Within DFT (LDA), KTaSe2 in P63/mmc is found to have a cell volume per atom of 21.3 Å^3/atom.

O_i in Ag1 Al1 Ge2 O6 in C2/c, no. 15 was studied in r2SCAN with HSE06 band edges (remark: further charges may be stable), where its zero-phonon line energy E_ZPL for capture of an electron by the defect with charge -1 equals 1.12 eV, its reorganization energy for electron capture by the q = -1 defect equals 0.98 eV, its average vibrational quantum for electron capture by a centre of charge -1 equals 59 meV, its lower bound on the HR factor for electron capture at charge -1 equals 16.7 and its classical ΔE_b for nonradiative electron capture at charge -1 equals 0.00 eV.

feldspar-type SrGa2Si2O8 (temperature: 300 K) was studied in DFT-r2SCAN, where its 50% quantile of the κ_L-weighted phonon frequency distribution for a 100 nm grain size equals 52 cm-1 and its 90% quantile of the κ_L-weighted phonon frequency distribution for a 100 nm grain size equals 212 cm-1.

BaMg5Pd2 in Immm was studied in DFT-r2SCAN, where its C11 equals 59.7 GPa, its C12 equals 34.2 GPa, its C13 equals 28.5 GPa, its C22 equals 79.6 GPa, its C23 equals 30.0 GPa and its C33 equals 57.0 GPa.

Within DFT-r2SCAN, Cd2 Sn1 Te4 Tl2 in C2/m, no. 12 is found to have a mass density of 6.836 g/cc, a mean nearest-neighbor separation of 3.025 Å, a cell length a of 16.92 Å, a unit-cell edge length b of 4.558 Å, a unit-cell edge length c of 8.458 Å and an angle β between the conventional lattice vectors a and c of 109.9 deg.

Within r2SCAN with HSE06 band edges, Li_Sr in double perovskite Sr2NdTaO6 is found to have a number of unpaired electrons in the +1 charge state of 0.00, a number of unpaired electrons in the 0 charge state of 1 and a number of unpaired electrons in the -1 charge state of 0.00.

Within r2SCAN+rVV10, Er1 K2 Pu1 Te4 in P2/m, no. 10 is found to have a nearest-neighbour Er–Te distance of 3.07 Å, a nearest-neighbour Pu–Te distance of 3.14 Å and a nearest-neighbour K–Te distance of 3.45 Å.

Within DFT-r2SCAN, Ca1 Ga5 Pd1 Pt1 in Imm2, no. 44 is found to have a cell volume per atom of 18.1 Å^3/atom.

Within HISS, NiTa2Se6 in C2/m is found to have a D(E) averaged from about 0.2 eV below to about 0.2 eV above E_F of 0.118 states/eV per atom.

ScMnPd6 in P4/mmm was studied in DFT-r2SCAN, where its logarithmic volume derivative of the magnetic moment equals 0.23 and its bulk modulus B equals 159 GPa.

Au4 Mg6 Sr1 in P-6m2, no. 187 was studied in DFT-r2SCAN, where its volume-normalized absorption cross section of a small nanosphere in water (400–700 nm) equals 22 μm²/μm³ and its volume-normalized absorption cross section of a small nanosphere in water (700–1350 nm) equals 3.2 μm²/μm³.

L21 TiRu2Ge (applied [110]–[001] shear of +3.6%) was studied in DFT-r2SCAN, where its lowest ω_opt(Γ) (< 0 if imaginary) equals 189.6 cm-1.